{"formula": "Ra3GeO5", "sg": "I4/mcm, no. 140", "xc": "r²SCAN", "depth of the hole polaron level [eV]": 1.34, "self-trapped hole (STH) binding energy [eV]": 0.52}
{"formula": "AgAlP2S6", "sg": "C2", "xc": "r2SCAN+rVV10", "depth of the hole polaron level [eV]": 0.31, "self-trapped hole (STH) binding energy [eV]": 0.01}